* HgAgPS4 [Pc, monoclinic]: DFT (r2SCAN) S 3p-band center vs. VBM (occupied states) -2.82 eV
* HfZr2 [P6/mmm]: SevenNet-0 (machine-learned potential) lowest zone-centre optic mode frequency (negative when imaginary) -38.68 cm⁻¹
* AuI (gold iodide) [P-3m1, trigonal]: rVV10 lowest zone-centre optic mode frequency (negative when imaginary) -45.26 cm⁻¹
* InLiPo2 [I-42d, tetragonal]: r2SCAN+rVV10 mass density 6.31 g/cm3, formation energy with respect to competing phases -2 meV/atom, cohesive energy (E_coh) 2.82 eV/atom